DFT results

Q: What does r2SCAN+rVV10 give for barium monoferrite (BaFe<sub>2</sub>S<sub>4</sub>)?
A: The volume of the conventional unit cell (14 atoms) is 311.5 Å³.

Q: What does GGA-PBEsol give for tetragonal Ca<sub>2</sub>MgGa<sub>7</sub> in P-4m2, no. 115?
A: The volume of the conventional unit cell is 202.9 Å³ and the number of atoms in the cell is 10.